- BaCr2O4 (space group Pmmn): r2SCAN+U magnetic moment per formula unit 0.00 μB
- MgMn2MoO6 (space group Ibca): r2SCAN+U total spin moment per formula unit 2.0 μB